Simulation summary

crystal & space group & method & remark & ΔE$_f$ [eV atom⁻¹] \\
\hline
Fr$_2$CuBrCl$_6$ & I4/mmm, no. 139 & r2SCAN+rVV10 & - & -1.28 \\
Al$_5$Ga$_2$P$_6$As & R3m, no. 160 & r2SCAN & doubtful: it includes the strain energy of another functional's geometry & -0.66 \\